Within r2SCAN, KN2O4Ti4 [P21/m] is found to have a unit-cell volume (Z = 2) of 270.8 Å³.
Within r2SCAN+D3(BJ), zinc(II) bromide [R$\bar{3}$m, No. 166] is found to have a unit-cell volume (hexagonal axes, Z = 3) of 224.5 Å³ and a volume per atom of 24.94 Å³.
Within r2SCAN, ThCoSn [P$\bar{6}$2m, No. 189] is found to have a unit-cell volume of 188.9 Å³ and a number of atoms in the cell of 9.
HfZrSi$_{3}$ [Cc, No. 9] was studied in PBE, where its unit-cell volume equals 329.7 Å³ and its number of formula units Z equals 4.